{"compound": "Pb2BiNbO6", "space_group": "Amm2", "method": "MACE-MPA-0 (machine-learned potential)", "unit-cell volume [Å³]": 352.1, "number of formula units Z": 2, "volume per atom [Å³]": 17.61}
{"compound": "lithium selenoindate", "space_group": "R3̄m", "method": "r2SCAN", "unit-cell volume (hexagonal axes) [Å³]": 259.1, "number of formula units Z": 3, "volume per atom [Å³]": 21.59}